r²SCAN+rVV10 predicts that pseudobrookite-type O5Sc2Ti has a conventional cell volume (32 atoms) of 397.1 Å³.

DFT (PBE) predicts that Cl7Co2Cr (Cmcm, no. 63) has a conventional cell volume (40 atoms) of 1052 Å³.

HSEsol gives Li3RbS4Ti (P2_1/m, no. 11) a conventional cell volume of 429.3 Å³ and a number of atoms in the cell of 18.

r2SCAN meta-GGA gives Ag2HgZrS2Te2 (C2) a conventional cell volume (16 atoms) of 463.1 Å³.

PET-MAD-S 1.6 (machine-learned potential) gives InN6Sc5 (P2/m, no. 10) a conventional cell volume (Z = 1) of 138.1 Å³ and a volume per atom of 11.51 Å³.

DFT (PBE) predicts that AsGaInP (R3m, no. 160) has a conventional cell volume (hexagonal axes) of 301.7 Å³, a number of formula units Z of 3 and a volume per atom of 25.14 Å³.

SevenNet-0 (machine-learned potential) predicts that HfPt8 (I4/mmm) has a conventional cell volume (18 atoms) of 287.9 Å³ and a volume per atom of 16.00 Å³.

GFN1-xTB (tight binding) predicts that B3InP4 (P-4m2, no. 115) has a conventional cell volume of 120.2 Å³, a number of atoms in the cell of 8 and a volume per atom of 15.03 Å³.

HSE06 hybrid DFT gives Cs2MoO2S2 (C2/c) a conventional cell volume of 851.1 Å³ and a number of atoms in the cell of 28.

DFT (PBE) gives α-zirconium (P6_3/mmc, no. 194) (remark: doubtful) a conventional cell volume (2 atoms) of 46.53 Å³ and a volume per atom of 23.27 Å³.

r²SCAN+rVV10 gives TlAuThTe3 (Cmcm) a conventional cell volume (Z = 4) of 768.5 Å³.

r2SCAN meta-GGA gives zinc-blende beryllium telluride a conventional cell volume of 182.0 Å³, a number of atoms in the cell of 8 and a volume per atom of 22.75 Å³.

DFT (PBEsol) predicts that Sr4Zn (I4/mmm, no. 139) has a conventional cell volume of 418.0 Å³ and a number of atoms in the cell of 10.

DFT (PBEsol) gives CoSn4 (Ccce) a conventional cell volume (20 atoms) of 432.3 Å³.

r2SCAN meta-GGA predicts that CWZr (P3m1, no. 156) has a conventional cell volume of 43.18 Å³, a number of formula units Z of 1 and a volume per atom of 14.39 Å³.

r2SCAN meta-GGA predicts that AlAuLa (Pnma, no. 62) has a conventional cell volume of 277.9 Å³ and a number of formula units Z of 4.

SevenNet-0 (machine-learned potential) gives Au2RhRu (I-4m2, no. 119) a conventional cell volume of 128.1 Å³, a number of formula units Z of 2 and a volume per atom of 16.02 Å³.

HSEsol predicts that Hg3CdTe4 (P-43m) has a conventional cell volume of 271.7 Å³, a number of formula units Z of 1 and a volume per atom of 33.96 Å³.

PET-OMat-S (machine-learned potential) gives Cu2FeSb2W (P4mm, no. 99) a conventional cell volume of 98.97 Å³ and a number of atoms in the cell of 6.

r²SCAN+rVV10 gives Mn3Cd3As2Te3 (Imm2) a conventional cell volume of 619.3 Å³ and a number of formula units Z of 2.

HSE06 hybrid DFT predicts that F2H4LuSc (I4/mmm, no. 139) has a conventional cell volume of 267.4 Å³ and a number of atoms in the cell of 16.

DFT (PBEsol) gives Cs4Au6S5 (P31m) a conventional cell volume of 483.2 Å³ and a number of formula units Z of 1.

SevenNet-0 (machine-learned potential) gives Cu2MnSSe3Sn (Cm, no. 8) a conventional cell volume (16 atoms) of 372.8 Å³.

EAM (force field) gives CoNi5 (P-62m) a conventional cell volume of 66.03 Å³, a number of formula units Z of 1 and a volume per atom of 11.00 Å³.

rev-vdW-DF2 gives romarchite (stannous oxide) a conventional cell volume (4 atoms) of 71.65 Å³ and a volume per atom of 17.91 Å³.

r²SCANh predicts that CaCdO2 (R-3m) has a conventional cell volume (hexagonal axes) of 478.1 Å³ and a number of formula units Z of 9.

WC predicts that Pb3Se4Zn (Amm2, no. 38) has a conventional cell volume of 427.1 Å³, a number of formula units Z of 2 and a volume per atom of 26.69 Å³.

r2SCAN meta-GGA gives La2Ni2Sr (P4/mbm, no. 127) a conventional cell volume of 265.7 Å³ and a number of formula units Z of 2.

SevenNet-0 (machine-learned potential) predicts that Co3GaTi2 (P6_3/mmc, no. 194) has a conventional cell volume (Z = 2) of 155.4 Å³.

r2SCAN meta-GGA gives GeMg3N3 (R-3, no. 148) a conventional cell volume (hexagonal axes, Z = 6) of 557.3 Å³ and a volume per atom of 13.27 Å³.

r²SCAN+U predicts that Ba3Fe2O6 (R-3, no. 148) has a conventional cell volume (hexagonal axes, Z = 9) of 1827 Å³ and a volume per atom of 18.45 Å³.

r²SCAN+U gives Al16Ni7O32Pb (Cm, no. 8) a conventional cell volume (Z = 2) of 1091 Å³.